DFT results

crystal & space group & system & method & remark & result \\
\hline
BaRhAl & No. 62 & - & r2SCAN meta-GGA & - & imaginary dielectric function ε$_2$ (interband only) at 3 eV 8.8; imaginary dielectric function ε$_2$ (interband only) at 5 eV 3.7 \\
WPd$_6$Ga & No. 123 & - & r2SCAN meta-GGA & - & W 5d electron count per atom (filled states) 4.7; centroid of the occupied W 5d PDOS (E$_F$ = 0) -3.60 eV; Pd 4d electron count per atom (filled states) 9.2; centroid of the occupied Pd 4d PDOS (E$_F$ = 0) -3.60 eV; Ga 4s electron count per atom (filled states) 1.3; centroid of the occupied Ga 4s PDOS (E$_F$ = 0) -6.82 eV \\
UTeI & No. 59 & - & r2SCAN+rVV10 & - & calculated electronic band gap 0.51 eV \\
ScMg$_2$Pd$_2$Zn & No. 26 & - & r2SCAN meta-GGA & - & Bader volume averaged over Sc sites 11.7 Å^3; Bader volume averaged over Mg sites 6.8 Å^3; Bader volume averaged over Pd sites 32.0 Å^3; Bader volume averaged over Zn sites 17.5 Å^3 \\
KNaPdH$_4$ & No. 119 & - & r2SCAN meta-GGA & - & electron effective mass in the ab plane 0.71 m0; electron effective mass along c 0.57 m0 \\
Na$_{10}$Be$_4$Si$_4$O$_{17}$ & No. 215 & - & r2SCAN meta-GGA & signs depend on the cell's orientation & lattice-mediated part of the Pockels coefficient r$_{41}$ 0.21 pm/V \\
ScHfAg$_2$Sn$_2$ & No. 156 & - & r2SCAN meta-GGA & - & ω$_p$ 2.91 eV; √⟨v_F²⟩ 4.20 ×10⁵ m/s; resistivity–mean free path product (ρλ) 25.1 ×10⁻¹⁶ Ω m²; lowest plasma frequency ω$_p$ 2.77 eV; maximum Drude plasma frequency 3.16 eV; resistivity scaling figure of merit ρλ for the best axis 22.2 ×10⁻¹⁶ Ω m² \\
Ti$_3$GeO$_8$ & No. 21 & samarium atom occupying a titanium lattice site (SmTi), Wyckoff site 4k, x = 0.25, y = 0.25, z = 0.75, growth conditions minimizing the defect formation energy & r2SCAN with HSE06 band edges & - & formation energy at the VBM for charge state +1 3.92 eV; formation energy at the VBM for charge state 0 3.89 eV; formation energy at the VBM for charge state -1 5.05 eV \\